AMSET without the carriers' screening of phonons (r2SCAN's bands fitted to HSE06's, with spin-orbit coupling) predicts that BaCu2GeSe4 (space group P3121) has a mobility of holes at 900 K by AMSET of 7 cm²/(V s), a peak power factor with holes at 900 K by AMSET of 6.1 μW/(cm K²), a Seebeck coefficient with 10¹⁹ holes per cm³ at 900 K by AMSET of 434 μV/K, a peak figure of merit with holes at 900 K for an assumed lattice of 0.45, a mobility of holes at 900 K by AMSET along the second-best axis of 9 cm²/(V s) and a rate at which polar phonons scatter holes in the pure crystal at 900 K of 191.6 per ps.